Calculated properties

At the LDA level, InFeO₃ (R-3c) shows a unit cell volume (hexagonal axes) of 295.5 Å³ and a number of atoms in the cell of 30.
According to PET-MAD (a learned potential that was trained on r2SCAN), at its own relaxed structure and not DFT's, alamosite (lead metasilicate) has a volume of the unit cell (Z = 12) of 899.4 Å³.
According to PET-OMAD-S (machine-learned potential), diamond cubic Si (Fd-3m) has a unit cell volume (8 atoms) of 160.4 Å³ and a volume per atom of 20.05 Å³.
At the PET-MAD-S 1.6 (machine-learned potential) level, rhombohedral BaTiO3 (R3m) shows a unit cell volume (hexagonal axes) of 195.6 Å³, a number of atoms in the cell of 15 and a volume per atom of 13.04 Å³.
According to RPBE, AlSb (aluminum antimonide) (F-43m) has a unit cell volume of 247.4 Å³, a number of formula units Z of 4 and a volume per atom of 30.92 Å³.
According to r2SCAN, Pd5In4 (P-3m1) has a volume of the unit cell of 154.7 Å³ and a number of formula units Z of 1.
According to r2SCAN, Au2HfO5 (P1) has a unit-cell volume of 100.6 Å³ and a number of formula units Z of 1.
At the r2SCAN level, NaPr₂NbO₆ (P2₁/c) shows a unit-cell volume (Z = 2) of 271.4 Å³.
At the PET-OMAD-S (machine-learned potential) level, K6ZnCdH10 (I-42m) shows a unit cell volume (36 atoms) of 631.4 Å³ and a volume per atom of 17.54 Å³.
According to r2SCAN, Ti₂NbSi₂ (P4/mbm) has a unit-cell volume of 153.4 Å³ and a number of formula units Z of 2.
According to HSEsol, LaYMgO4 (I4mm) has a unit-cell volume of 184.0 Å³ and a number of atoms in the cell of 14.
According to r2SCAN, LiAuO₂ (I4₁22) has a conventional cell volume (16 atoms) of 187.8 Å³ and a volume per atom of 11.74 Å³.
At the r2SCAN+SOC level, Ir₂ZnAl (P4/mmm) shows a unit-cell volume of 53.75 Å³ and a number of formula units Z of 1.
According to PBEsol, FeRhF₆ (R-3) has a cell volume V (hexagonal axes, Z = 3) of 297.2 Å³.
According to PBE, ZrTiSi₄ (F222) has a unit cell volume (24 atoms) of 371.6 Å³ and a volume per atom of 15.48 Å³.
At the PET-OMat-S (machine-learned potential) level, Co₂Cu₅ (R-3m) shows a conventional cell volume (hexagonal axes) of 241.7 Å³ and a number of formula units Z of 3.
According to r2SCAN, Ca₂Tb₃GaSi₂ (Cmcm) has a cell volume (Z = 4) of 837.8 Å³ and a volume per atom of 26.18 Å³.
At the SevenNet-l3i5 (machine-learned potential) level, HfTaNbTiO₈ (Cmm2) shows a cell volume V of 289.7 Å³ and a number of formula units Z of 2.
At the PET-OMAD-S (machine-learned potential) level, AgBO₂ (silver metaborate) (C2/c) shows a volume of the unit cell (16 atoms) of 192.8 Å³.
According to r2SCAN, Sr₂Pd₅Cu₂Sb (P4/mbm) has a cell volume (20 atoms) of 366.2 Å³.
According to r2SCAN+rVV10, CuHgPaTe3 (P21/m) has a unit-cell volume of 387.0 Å³ and a number of formula units Z of 2.
At the r2SCAN level, LaCoSn5 (P4/mmm) shows a unit cell volume (Z = 1) of 169.5 Å³ and a volume per atom of 24.21 Å³.
According to MACE-MPA-0 (machine-learned potential), MoWSb₂ (P-3m1) has a cell volume V of 86.56 Å³ and a number of formula units Z of 1.
According to SevenNet-l3i5 (machine-learned potential), Ba₂Cu₂BiSbF₂ (P4mm) has a unit cell volume of 195.7 Å³ and a number of formula units Z of 1.